Crystal  Space group  Theory  Remark  Result
Ca15Sc(BO3)(SeO3)15  P1  r2SCANh  -  unit cell volume 1107 Å³; number of formula units Z 1
AlCr<sub>2</sub>Fe<sub>4</sub>Ga  No. 115  DFT-PBEsol  doubtful  conventional cell volume (8 atoms) 92.61 Å³
HfMoP  No. 189  DFT-PBEsol  -  volume of the unit cell 137.7 Å³; number of atoms in the cell 9
Cl<sub>3</sub>GeH<sub>4</sub>N  No. 146  MACE-MPA-0+D3(BJ) (machine-learned potential)  -  volume of the unit cell (hexagonal axes) 485.0 Å³; number of atoms in the cell 27
C<sub>2</sub>MgSb<sub>2</sub>  No. 164  DFT-r2SCAN  -  unit-cell volume 90.38 Å³; number of atoms in the cell 5; volume per atom 18.08 Å³
Ba<sub>2</sub>PSbTe<sub>6</sub>  No. 225  DFT (LDA)  -  unit-cell volume 1330 Å³; number of formula units Z 4
vacancy-ordered double perovskite Cs2SnBr6  Fm-3m  DFT-r2SCAN  -  unit cell volume 1325 Å³; number of atoms in the cell 36
purple plague (AuAl<sub>2</sub>)  No. 225  WC  -  cell volume (Z = 4) 220.2 Å³; volume per atom 18.35 Å³
LuO<sub>3</sub>Y  No. 11  r2SCAN+D3(BJ)  -  cell volume V 158.9 Å³; number of atoms in the cell 10; volume per atom 15.89 Å³
Li<sub>2</sub>Pt  No. 194  DFT (LDA)  -  unit-cell volume (6 atoms) 74.94 Å³; volume per atom 12.49 Å³
Mg2Si  Fm-3m  SCAN  -  volume of the conventional unit cell (12 atoms) 251.9 Å³
MgZn7Ga12  R-3  DFT-r2SCAN  -  unit cell volume (hexagonal axes) 1045 Å³; number of formula units Z 3
thortveitite-type cadmium pyrovanadate  -  DFT-r2SCAN  -  unit-cell volume 309.3 Å³; number of formula units Z 2
La2ZrO5  P21/c  DFT-r2SCAN  -  unit cell volume 455.0 Å³; number of atoms in the cell 32
Pd<sub>5</sub>TeY  No. 123  WC  -  unit cell volume (Z = 1) 126.6 Å³
chalcopyrite LiInTe2  I-42d  r2SCAN+D3(BJ)  -  conventional cell volume 519.9 Å³; number of atoms in the cell 16
HfGe2BiO8  I-4m2  DFT-PBEsol  -  unit cell volume 297.5 Å³; number of atoms in the cell 24
LiMn<sub>3</sub>Te<sub>4</sub>  No. 166  DFT-r2SCAN  -  unit cell volume (hexagonal axes) 586.3 Å³; number of atoms in the cell 24
InMo<sub>3</sub>S<sub>3</sub>  No. 176  DFT-r2SCAN  -  conventional cell volume (14 atoms) 291.2 Å³
Mg<sub>7</sub>PbSe<sub>6</sub>Te<sub>2</sub>  No. 38  PET-OMat-S (machine-learned potential)  -  conventional cell volume (32 atoms) 968.0 Å³
Be<sub>5</sub>Ni  No. 216  DFT-r2SCAN  -  unit cell volume (Z = 4) 193.2 Å³
Y2HfP3  I4/mmm  vdW-DF2  -  volume of the unit cell (12 atoms) 266.8 Å³
diarsenic trisulfide  No. 157  vdW-DF-cx  -  unit cell volume 127.5 Å³; number of formula units Z 1; volume per atom 25.50 Å³
Cs2CrF5  P4/mmm  MACE-MPA-0+D3(BJ) (machine-learned potential)  -  volume of the conventional unit cell (8 atoms) 183.8 Å³